Computed values

Task: estimate the r2SCAN result for NbSiO$_4$ (space group I4$_1$/amd).
Answer: energy above hull 101 meV/atom, cohesive energy 6.55 eV/atom and density 4.80 g/cm³

Task: estimate the r2SCAN result for AgCuZrS$_3$ (space group Pnma).
Answer: energy above hull 5 meV/atom, cohesive energy 4.55 eV/atom and density 4.92 g/cm³

Task: estimate the r2SCAN+U result for Ag$_2$MnFe$_2$(PO$_4$)$_3$ (space group C2/c).
Answer: energy above hull 4 meV/atom and density 4.88 g/cm³

Task: estimate the r2SCAN result for KScH$_2$As$_2$O$_8$ (space group C2/c).
Answer: energy above hull 0.0 meV/atom, cohesive energy 4.63 eV/atom and density 3.13 g/cm³

Task: estimate the r2SCAN+U result for Ba4LaCrTi4O15 (space group Cmmm).
Answer: energy above hull 8 meV/atom and density 6.20 g/cm³

Task: estimate the r2SCAN+rVV10 result for PtBrCl$_3$ (space group Cc).
Answer: energy above hull 12 meV/atom, cohesive energy 2.86 eV/atom, density 5.13 g/cm³ and formation energy with spin-orbit coupling -0.557 eV/atom

Q: What does r2SCAN+U give for CdV2(P2O7)2 (space group P-1)?
A: The energy above hull is 0.0 meV/atom and the density is 3.73 g/cm³.